Calculated properties

CePdIn [P-62m] by r2SCAN meta-GGA => unit cell volume (Z = 3) 210.7 Å³, volume per atom 23.41 Å³
C16H12ClFO3S [No. 2] by r2SCAN+rVV10 => unit cell volume 692.9 Å³, number of atoms in the cell 68
AlB7N8 [No. 25] by PBE+D3(BJ) => unit cell volume (Z = 1) 155.3 Å³, volume per atom 9.707 Å³
Co2RhNiP2 [P-62m] by DFT (PBE) => unit cell volume (18 atoms) 210.0 Å³
PbSnS2 [No. 38] by r2SCAN+rVV10 => unit cell volume (Z = 2) 198.0 Å³
NaLi2AlF6 [No. 148] by r2SCAN+rVV10 => unit cell volume (hexagonal axes) 306.6 Å³, number of atoms in the cell 30, volume per atom 10.22 Å³
Hf3ZnGa3 [No. 12] by r2SCAN meta-GGA => unit cell volume 495.0 Å³, number of atoms in the cell 28
Sr5Zn3 [No. 123] by r2SCAN meta-GGA => unit cell volume (Z = 1) 283.3 Å³, volume per atom 35.41 Å³
Au8ZnGe2 [No. 12] by r2SCAN meta-GGA => unit cell volume 412.1 Å³, number of formula units Z 2
Ba2Al4AsP3 [No. 4] by PBE+D4 => unit cell volume 478.3 Å³, number of atoms in the cell 20
Ca8Zn7BeO16 [No. 8] by r2SCANh => unit cell volume (64 atoms) 743.7 Å³
BaCaGe [No. 129] by r2SCAN meta-GGA => unit cell volume 204.3 Å³, number of atoms in the cell 6
NiPd2CuSn2 [No. 71] by PET-OMat-S (machine-learned potential) => unit cell volume (Z = 2) 201.2 Å³
Fe2CuAuP2 [P4mm] by r2SCAN+rVV10 => unit cell volume (6 atoms) 76.44 Å³, volume per atom 12.74 Å³
HfTiSe2Te2 [P2/m] by PBE+D3(BJ) => unit cell volume 147.3 Å³, number of formula units Z 1
CePtSi [No. 187] by DFT (PBE) => unit cell volume 61.89 Å³, number of atoms in the cell 3, volume per atom 20.63 Å³
HfSn3S2Se6 [P3m1] by DFT-LDA => unit cell volume (Z = 1) 286.8 Å³, volume per atom 23.90 Å³
K2Rh2SeS3 [Cm] by DFT (PBEsol) => unit cell volume 326.7 Å³, number of formula units Z 2
La3CoAg [No. 62] by r2SCAN meta-GGA => unit cell volume 567.0 Å³, number of atoms in the cell 20, volume per atom 28.35 Å³
La2TiAlS6 [P4/mmm] by DFT (PBEsol) => unit cell volume (Z = 1) 199.5 Å³
LiNdSn2 [Cmcm] by r2SCAN meta-GGA => unit cell volume 389.3 Å³, number of formula units Z 4
Mo [Im-3m] by SevenNet-l3i5 (machine-learned potential) => unit cell volume 31.90 Å³, number of atoms in the cell 2
RbTl4Br2Cl3 [No. 71] by r2SCAN+rVV10 => unit cell volume (Z = 2) 684.8 Å³, volume per atom 34.24 Å³
PrScPt4 [No. 216] by r2SCAN meta-GGA => unit cell volume (24 atoms) 445.9 Å³
Sb8Te3S9 [P-1] by HSE06+D3 => unit cell volume (40 atoms) 986.4 Å³
terlinguaite (Hg2OCl) by r2SCAN+rVV10 => unit cell volume (32 atoms) 648.3 Å³
RuNi2Al3 [No. 123] by HSE06 hybrid DFT => unit cell volume (6 atoms) 73.77 Å³, volume per atom 12.29 Å³
WSe3 [P4/ncc] by DFT (PBE) => unit cell volume (Z = 4) 473.8 Å³, volume per atom 29.62 Å³
Co8OsO4(SO4)7 [No. 35] by r2SCAN+U => unit cell volume (Z = 2) 1096 Å³
InMn3Al2O9 [No. 36] by PBE+U => unit cell volume 645.6 Å³, number of atoms in the cell 60
Ge3C [No. 186] by r2SCAN meta-GGA => unit cell volume 137.2 Å³, number of atoms in the cell 8, volume per atom 17.16 Å³
Sr4Zn [No. 221] by HSE06 hybrid DFT => unit cell volume (Z = 1) 257.1 Å³